{"compound": "Cd4BeS5", "space_group": "I-4", "system": "gap: HSE06, wavelength: 589, thickness: 30", "method": "r2SCAN with independent particles and HSE06's gap", "difference in optical absorption threshold between polarizations [eV]": 0.02, "absorption coefficient at 589 nm [per μm]": 0.00, "maximum theoretical power conversion efficiency (PCE) of a solar absorber layer 30 nm thick [%]": 2.25, "ion-clamped dielectric constant within the independent-particle approximation (IPA)": 5.28}